DFT results

At the r2SCAN level, Ba4Ti3O10 (Fmm2) shows an average QTAIM atomic volume of Ba of 21.8 Å3, an average QTAIM atomic volume of Ti of 7.0 Å3 and an average QTAIM atomic volume of O of 12.9 Å3. At the r2SCAN level, Na4ScSbO6 (C2) shows an average QTAIM atomic volume of Na of 7.9 Å3, an average QTAIM atomic volume of Sc of 8.5 Å3, an average QTAIM atomic volume of Sb of 9.3 Å3 and an average QTAIM atomic volume of O of 15.5 Å3. According to r²SCAN shifted to the HSE06 gap + SOC, zinc-blende BePo (F-43m) has a long-wavelength limit of the optical refractive index n_∞ of 2.92, an ion-clamped dielectric constant of 8.55, a RI at 589 nm of 3.33, a threshold energy for direct absorption of 1 per micrometer of 1.78 eV, a theoretical optical absorption onset relative to E_g of 0.33 eV and a threshold energy for direct absorption of 10 per micrometer of 2.78 eV. At the r2SCAN level, Fe2CoRh (P4/mmm) shows a maximum ρλ over the transport axes of 9.86 ×10⁻¹⁶ Ω m² and a spin polarization P of the electric current of 63 %. According to SevenNet-0 (machine-learned potential), Ag4CuAl3 (P2/m) has a formation enthalpy of -0.06 eV atom⁻¹. At the r2SCAN level, Au2AsPO8 (C2) (+2.4% uniaxial strain along [010]) shows a static dielectric constant ε_0 of 5.8. At the r2SCAN level, spinel Y2MgS4 shows a √⟨u²⟩ per Cartesian component for Y at 298 K of 0.095 Å, a √⟨u²⟩ per Cartesian component for Mg at 298 K of 0.103 Å and a √⟨u²⟩ per Cartesian component for S at 298 K of 0.096 Å. According to r²SCAN+rVV10, amorphous Hf54Sc46 oxide (remark: a learned potential made the glass; this method failed its lab check; its conductivities tend to be low) has an Allen–Feldman thermal conductivity κ_AF at 300 K of 0.901 W m-1 K-1 and a thermal diffusivity (300 K) of 0.347 mm²/s. At the r2SCAN level, Th2Cu (I4/mcm) shows a C11 of 124 GPa, a C12 of 60.0 GPa, a C13 of 51.2 GPa, a C33 of 106 GPa, a C44 of 34.5 GPa and a C66 of 21.9 GPa. According to r2SCAN, a disordered solid solution of LaPt0.25Cu0.75Ge2 (Cmcm) has a mean first-shell distance R for Cu–Ge pairs of 2.47 Å and a mean first-shell distance R for Pt–Ge pairs of 2.51 Å. At the r²SCAN shifted to the HSE06 gap level, KNaBeH4 (P63) shows a threshold energy for direct absorption of 1 per micrometer of 5.86 eV, a theoretical optical absorption onset relative to E_g of 0.20 eV, a threshold energy for direct absorption of 10 per micrometer of 5.89 eV, an α_direct at λ = 589 nm of 0.00 per μm and a maximum theoretical PV efficiency for a 0.5-micrometer-thick absorber (direct absorption only) of 0.0 %. At the r²SCAN+rVV10 level, a vacancy-ordered double perovskite cesium hexaiodohafnate(3 3 1) slab (outermost layer 2 I (out of CsI3), subsurface CsI (out of CsI3) and Hf) shows a shift of the outer I atoms toward the vacuum, relative to the slab midplane of -0.02 Å. At the HSE06 level, the complex formed by a Sc substitutional on Ga and a P substitutional on N (Sc_Ga–P_N) in α-gallium mononitride (remark: P_N–Sc_Ga(+6) can rearrange into a lower defect; P_N–Sc_Ga(+6) may not be converged) shows a complex binding energy for P_N^+ + Sc_Ga^0 + 5 h⁺ -> (P_N–Sc_Ga)^6+ (positive = bound) of 0.23 eV. According to r²SCAN shifted to the HSE06 gap, Li2Zr(PO4)2 (P-3) has a long-wavelength limit of the optical refractive index n_∞ of 1.68, an ion-clamped dielectric constant of 2.81, a RI at 589 nm of 1.70, a static electronic birefringence of 0.017, a Δn at 589 nm of 0.019 and an Abbe number (ν_d) of 49. At the r²SCAN+rVV10 level, C14H10F3NO (P-1) shows an average Bader charge of C of 0.24 e, an average Bader charge of H of 0.12 e, an average Bader charge of O of -1.24 e, an average Bader charge of N of -1.32 e and an average Bader charge of F of -0.68 e. At the r²SCAN+rVV10 level, Y3HfBi5 (P63/mcm) shows a closest Hf–Bi contact distance of 3.00 Å, a smallest bismuth–bismuth separation d_min of 3.18 Å and a closest Y–Bi contact distance of 3.21 Å.